Calculations on RaV<sub>2</sub>O<sub>5</sub> (space group No. 59) with r2SCAN+U yield a hole mass along the a-axis of 3.5 m₀ and a hole mass parallel to the c-axis of 40 m₀.